Computed values

Calculations on AgAuO2 (silver gold oxide) (#14) with AFQMC on cohesion (with the RPA's size correction) yield an E_coh (AFQMC) of 3.091 eV atom⁻¹ and a correlation fraction of the cohesive energy (E_coh^corr/E_coh) of 76 %.